Simulation summary

As₂Ge₃Sb in C2/m, No. 12, -1.5% (001) biaxial strain / HSE06+D3 / longest Ge–X distance (X = first-shell neighbor): 2.656 angstrom / lattice strain Δd/d_0 of the (001) planes: -0.078 %